Computed values

| Crystal | Space group | Method | Remark | Result |
|---|---|---|---|---|
| MgGa3Te4 | P-3m1 | r2SCAN | - | unit cell volume (Z = 2) 482.1 Å³; volume per atom 30.13 Å³ |
| defect stannite ZnGa2Se4 | - | PBEsol | - | unit cell volume 327.1 Å³; number of atoms in the cell 14 |
| Ge3Sn | No. 12 | PET-MAD-S 1.6 (machine-learned potential) | - | unit cell volume 418.5 Å³; number of formula units Z 4; volume per atom 26.16 Å³ |
| C-type Y2O3 | - | PBEsol | - | unit cell volume (80 atoms) 1171 Å³ |
| SnGeSi2O8 | No. 71 | r2SCAN | - | unit cell volume 221.6 Å³; number of atoms in the cell 24 |
| W2Sn2SSe7 | No. 156 | rev-vdW-DF2 | - | unit cell volume 269.8 Å³; number of formula units Z 1 |
| Sc5Co | No. 2 | PBEsol | - | unit cell volume 123.7 Å³; number of atoms in the cell 6 |
| Ni3Sb | No. 221 | CHGNet 0.3.0 (machine-learned potential) | - | unit cell volume 51.68 Å³; number of atoms in the cell 4; volume per atom 12.92 Å³ |
| Y5AgSe8 | No. 82 | PET-MAD-S 1.6 (machine-learned potential) | - | unit cell volume 661.5 Å³; number of atoms in the cell 28; volume per atom 23.62 Å³ |
| GeAs4S8 | No. 216 | r2SCAN+rVV10 | - | unit cell volume (Z = 4) 1159 Å³ |
| YNiCdSi2 | No. 119 | r2SCAN | - | unit cell volume 172.0 Å³; number of formula units Z 2 |
| Pd2CuAl3 | No. 123 | r2SCAN+rVV10 | - | unit cell volume 82.09 Å³; number of atoms in the cell 6 |
| Cs2CdSn3Se8 | No. 19 | HSE06+D3 | - | unit cell volume 1785 Å³; number of atoms in the cell 56 |
| MgPb3S3Se | No. 160 | r2SCAN | - | unit cell volume (hexagonal axes, 24 atoms) 600.6 Å³; volume per atom 25.02 Å³ |
| vacancy-ordered double perovskite Cs2HfCl6 | - | PBEsol | - | unit cell volume 1107 Å³; number of formula units Z 4; volume per atom 30.75 Å³ |
| GeNbOI4F | C2 | r2SCAN+D4 | - | unit cell volume 481.1 Å³; number of atoms in the cell 16 |
| TiPtBe | No. 62 | r2SCAN | - | unit cell volume (12 atoms) 163.2 Å³ |
| In3Ga5N7Sb | Pm | r2SCAN | - | unit cell volume 249.8 Å³; number of formula units Z 1 |
| ZnTe | - | HSE06+D3 | - | unit cell volume 220.6 Å³; number of atoms in the cell 8 |
| TlGeI3 | No. 62 | r2SCAN+rVV10 | - | unit cell volume 717.4 Å³; number of formula units Z 4; volume per atom 35.87 Å³ |
| WTi2VO8 | No. 35 | r2SCAN | - | unit cell volume (24 atoms) 256.1 Å³ |
| FeCoNi | No. 107 | PBEsol | - | unit cell volume (6 atoms) 63.88 Å³ |
| AlPSiS | No. 156 | LDA | - | unit cell volume (Z = 1) 82.15 Å³ |
| Mn2Fe2Pt4B | No. 123 | r2SCAN | - | unit cell volume (9 atoms) 122.5 Å³ |
| Ba2SrPbSe4 | P2/m | vdW-DF-cx | - | unit cell volume 259.9 Å³; number of atoms in the cell 8 |
| Rb3NiO2(O2)2 | No. 2 | r2SCAN+U | - | unit cell volume (20 atoms) 395.8 Å³ |
| Rb2NaLiSr4I12 | No. 12 | r2SCAN+rVV10 | - | unit cell volume 3677 Å³; number of formula units Z 4 |
| Ca2NbN3 | No. 15 | r2SCAN | - | unit cell volume (Z = 4) 370.7 Å³ |
| CaPt4Sn12 | No. 204 | r2SCAN | - | unit cell volume (Z = 2) 849.3 Å³ |
| NiLi8 | No. 139 | r2SCAN | doubtful | unit cell volume 305.4 Å³; number of atoms in the cell 18 |
| CuFe | P-6m2 | EAM (force field) | - | unit cell volume 23.87 Å³; number of formula units Z 1; volume per atom 11.93 Å³ |
| GdY2Sc3O6(O2)3 | No. 8 | PBE0 | - | unit cell volume 424.1 Å³; number of formula units Z 2 |